Calculated properties

Calculations on MgPa2Sb2N2 [C2/m, No. 12] with r2SCAN yield a r2SCAN gap without SOC of 0.22 eV. With r2SCAN, we obtain for Ba2Cu2ThSe5 [C2/m] a r2SCAN gap without SOC of 0.89 eV. With r2SCAN, we obtain for K2FrI3 [P-3m1, No. 164] a r2SCAN gap without SOC of 4.29 eV. Calculations on Ba2LuSbO6 [Fm-3m] with r2SCAN yield a r2SCAN gap without SOC of 4.40 eV. With r2SCAN, we obtain for SnScCsCl6 [P312, No. 149] a r2SCAN gap without SOC of 3.27 eV. Calculations on (NH4)2C6O8N6 [C2/m, No. 12] with r2SCAN yield a r2SCAN gap without SOC of 1.13 eV. With r2SCAN, we obtain for KTaMoO6 [P3] a r2SCAN gap without SOC of 3.60 eV. With r2SCAN, we obtain for Cs2YGaBr6 [P21/c] a r2SCAN gap without SOC of 3.43 eV.